DFT results

Within PBEsol+DMFT, Ni3AuSn2 (P6/mmm) (67% unlike-species pairs, P6/mmm ordering) is found to have a largest persistent d-electron local moment in the paramagnet of 0.096 Bohr magnetons, a max. d-shell μ_inst of 0.971 Bohr magnetons and an effective mass enhancement of 1.398. Within PBEsol+DMFT, Hf8Ni4As3P (Cm) is found to have a largest persistent d-electron local moment in the paramagnet of 0.065 Bohr magnetons, a max. d-shell μ_inst of 1.053 Bohr magnetons and an effective mass enhancement of 1.080. Within PBEsol+DMFT, CaMgCo4 (F-43m) is found to have a largest persistent d-electron local moment in the paramagnet of 0.686 Bohr magnetons, a max. d-shell μ_inst of 1.515 Bohr magnetons and an effective mass enhancement of 2.373. Within PBEsol+DMFT, RuZn7 (Fm-3m) (-2% axial strain in the [001] direction) is found to have a largest persistent d-electron local moment in the paramagnet of 0.126 Bohr magnetons, a max. d-shell μ_inst of 1.329 Bohr magnetons and an effective mass enhancement of 1.095.